compound, symmetry, theory, remark, magnetic moment [μB/formula unit]
Fe₅In₂Si, "I4/mmm, no. 139", DFT (r2SCAN), -, 0.00
CaBeO₂, "I4̄2d, no. 122", r²SCANh, -, 0.00
VTe₂I₂, "C2/m, no. 12", r²SCAN+D4, -, 0.00
HfZrTiMnAl₃, "P3m1, no. 156", DFT (LDA), another spin order may be lower, 1.55
ZrCo5, F-43m, HSEsol, -, 8.27
V₂GeAs, "P2₁/m, no. 11", DFT (r2SCAN), -, 0.00
Mn₅Co₃, "Cmmm, no. 65", DFT (r2SCAN), -, 13.99
UTaO₅F, "P2₁/m, no. 11", r²SCAN+rVV10, -, 0.00